| compound | symmetry | method | calculated Eg (1L) [eV] |
|---|---|---|---|
| Tl2O (thallium(I) oxide) | R-3m | hybrid DFT (HSE06) | 1.37 |
| C8H12CuN4O6V2 | P21/c | hybrid DFT (HSE06) | 3.51 |
| Te (tellurium) | R-3m | hybrid DFT (HSE06) | 1.04 |
| RbRe2O2F9 | P2/c | hybrid DFT (HSE06) | 3.19 |
| EuBr2F | P63/mmc | r2SCAN+rVV10 | 0.00 |